At the r2SCAN level, WNi6Rh2 [C2/m] shows a volume of the conventional unit cell of 213.7 Å³ and a number of atoms in the cell of 18. At the PET-OMAD-S (machine-learned potential) level, ZnBa₂AsSb [Cmc2₁, no. 36] shows a volume of the conventional unit cell of 665.6 Å³ and a number of formula units Z of 4. At the Stillinger-Weber (force field) level, ZnCdSeTe [R3m, no. 160] shows a volume of the conventional unit cell (hexagonal axes) of 336.9 Å³ and a number of atoms in the cell of 12. According to PBE, Ni₂Sc₂N₃I₃ [P6̄m2, no. 187] has a volume of the conventional unit cell (Z = 1) of 192.1 Å³. According to r2SCAN, Al₂Pd₄TiHf [P6̄m2, no. 187] has a volume of the conventional unit cell of 130.4 Å³ and a number of formula units Z of 1. At the PBE level, Ga₁₂CoPr₄ [Im3̄m, no. 229] shows a volume of the conventional unit cell (34 atoms) of 683.4 Å³. According to TM, Mg3BeSTe3 [R3m] has a volume of the conventional unit cell (hexagonal axes, 24 atoms) of 654.2 Å³. At the EAM (force field) level, TaW [Cmmm, no. 65] shows a volume of the conventional unit cell (4 atoms) of 67.06 Å³. At the PBE+D3(BJ) level, Sb₂Se₂Te [R3̄m, no. 166] shows a volume of the conventional unit cell (hexagonal axes, 15 atoms) of 417.9 Å³. At the r2SCAN level, Co₂ThSi₂ [I4/mmm, no. 139] shows a volume of the conventional unit cell of 156.5 Å³, a number of formula units Z of 2 and a volume per atom of 15.65 Å³. At the r2SCAN+rVV10 level, SrHgSiS4 [I-4] shows a volume of the conventional unit cell of 329.1 Å³, a number of formula units Z of 2 and a volume per atom of 23.51 Å³. According to r2SCAN, Ru₆NbSc₅ [P3̄m1, no. 164] has a volume of the conventional unit cell of 193.8 Å³, a number of formula units Z of 1 and a volume per atom of 16.15 Å³. According to r2SCAN+U, Tl5V3O12 [C2/c] has a volume of the conventional unit cell (Z = 4) of 1366 Å³. According to rev-vdW-DF2, WSSe [P3m1, no. 156] has a volume of the conventional unit cell (9 atoms) of 173.4 Å³. At the PBEsol level, AlGa3Bi4S8 [P-1] shows a volume of the conventional unit cell of 352.9 Å³ and a number of atoms in the cell of 16. According to PET-OMat-S (machine-learned potential), Zr₃HfO₈ [Immm, no. 71] has a volume of the conventional unit cell of 311.7 Å³, a number of formula units Z of 2 and a volume per atom of 12.99 Å³. According to r2SCAN, BaRh2 [P4332] has a volume of the conventional unit cell (12 atoms) of 301.6 Å³ and a volume per atom of 25.13 Å³. At the r2SCAN level, BeNi₂Si [Fm3̄m, no. 225] shows a volume of the conventional unit cell (16 atoms) of 156.6 Å³. According to PET-MAD-S 1.6 (machine-learned potential), AlGaN₂ [P3m1, no. 156] has a volume of the conventional unit cell of 43.62 Å³ and a number of formula units Z of 1. According to r2SCAN, K₂CN₂ [C2/m, no. 12] has a volume of the conventional unit cell of 179.2 Å³ and a number of atoms in the cell of 10. According to SevenNet-0 (machine-learned potential), KScTe₂ [R3m, no. 160] has a volume of the conventional unit cell (hexagonal axes) of 440.2 Å³ and a number of formula units Z of 3. At the r2SCAN level, Ni₂S₃ [R3̄, no. 148] shows a volume of the conventional unit cell (hexagonal axes, Z = 6) of 470.4 Å³. At the LDA level, MgKBN₂ [I4̄m2, no. 119] shows a volume of the conventional unit cell of 175.1 Å³ and a number of atoms in the cell of 10. At the r2SCAN level, Sc6S2Se [C2/m] shows a volume of the conventional unit cell of 361.5 Å³ and a number of formula units Z of 2. According to PBE, Rh₂LaB₂C [I4/mmm, no. 139] has a volume of the conventional unit cell of 156.9 Å³, a number of atoms in the cell of 12 and a volume per atom of 13.08 Å³. At the SevenNet-l3i5 (machine-learned potential) level, Al₂Co₂SiGe [Imma, no. 74] shows a volume of the conventional unit cell (24 atoms) of 333.3 Å³ and a volume per atom of 13.89 Å³. According to r2SCAN, AlLi₈N [P3m1, no. 156] has a volume of the conventional unit cell of 1136 Å³ and a number of formula units Z of 6. At the MACE-MPA-0 (machine-learned potential) level, CrRb₃F₆ [I4/mmm, no. 139] shows a volume of the conventional unit cell of 425.1 Å³ and a number of formula units Z of 2. At the PET-OMAD-S (machine-learned potential) level, Sn₆V₆Y [P6/mmm, no. 191] shows a volume of the conventional unit cell (Z = 1) of 233.5 Å³ and a volume per atom of 17.96 Å³. At the EAM (force field) level, Al₆Ni₃CoW₆ [P6̄, no. 174] shows a volume of the conventional unit cell of 253.8 Å³ and a number of atoms in the cell of 16. According to PET-OMAD-S (machine-learned potential), WC-type WN has a volume of the conventional unit cell of 20.21 Å³, a number of atoms in the cell of 2 and a volume per atom of 10.11 Å³. At the PBEsol level, Zn₅AuPdMg [C2/m, no. 12] shows a volume of the conventional unit cell of 486.1 Å³ and a number of formula units Z of 4.